DFT results

normal spinel In2MgS4, vacancy on the Mg sublattice, optimal growth conditions for forming the defect by r²SCAN with HSE06 band edges (remark: further charges may be stable) => defect formation enthalpy with the Fermi energy at midgap 1.12 eV
NbInF6 (space group R-3m, No. 166) by HSE06 => calculated Eg 3.87 eV
HgP2 (space group Pna2_1, No. 33), uniaxially strained by -1.5% along [001] by r2SCAN => minimum optical phonon frequency ω_min at the Γ point (imaginary modes negative) 41.67 cm-1, average high-frequency dielectric constant 11.70, static refractive index n(0) averaged over directions 3.420
Zr4CoNi (space group I422) by EAM (force field) => cell volume per atom 18.0 Å³ per atom
WMoZrO8 (space group Cc, No. 9) by PET-MAD-S 1.6 (machine-learned potential) => cell volume per atom 13.0 Å³ per atom
Ti6Sr2O11N2 (space group Cm, No. 8) by HSE06 => calculated Eg 3.62 eV
FeCo(110)/HfTe5(010) by r²SCAN+rVV10 => W_sep 1.22 J/m², closest atomic contact across the interface 2.53 Å, interfacial contact potential 0.523 eV
La2AuO4 (space group Cmce) by r2SCAN (remark: has imaginary modes; without LO-TO splitting) => highest-frequency Γ mode without LO–TO splitting 522 cm-1
Ti3Ni3Pt2 (space group Pmmm) by r2SCAN => spontaneous magnetization 0.19 T, spin polarization of the density of states at the Fermi level 1 %
NbSr3O6 (space group P2_1/c, No. 14) by r2SCAN (remark: In frozen waves, with the same functional and other k-points, the mode nearest to the one at 229i cm⁻¹ lies at 209i, so that frequency is doubtful; In frozen waves, with the same functional and other k-points, the mode nearest to the one at 166i cm⁻¹ lies at 147i, so that frequency is doubtful; In frozen waves, with the same functional and other k-points, the mode nearest to the one at 162i cm⁻¹ lies at 147i, so that frequency is doubtful) => B0 105 GPa
Ti2ScLiO6 (space group Pmc2_1, No. 26) by HISS => calculated largest energy gap near the Fermi level 5.688 eV, calculated energy of the lowest unoccupied state relative to the highest occupied state 5.688 eV
CuAuSb (space group F-43m, No. 216) by PBEsol (remark: without LO-TO splitting) => highest-frequency Γ mode without LO–TO splitting 154 cm-1